First-principles data

At the HSE06+D3 level, PtSn$_{3}$S$_{8}$ (No. 10) shows a unit cell volume (Z = 1) of 267.7 Å³.